First-principles data

| Formula | Symmetry | Method | Result |
|---|---|---|---|
| cubic NaCl(110)/tetragonal RbAgO(100), coincidence cell 2 | - | r2SCAN+rVV10 | separation work 0.472 J/m^2; shortest nearest-neighbour distance across the interface 2.21 Å; interface dipole 1.39 eV |
| LiBS₃ | Pnma | DFT (r2SCAN) | average QTAIM atomic volume of Li 3.6 Å^3; average QTAIM atomic volume of B 3.9 Å^3; average QTAIM atomic volume of S 24.3 Å^3 |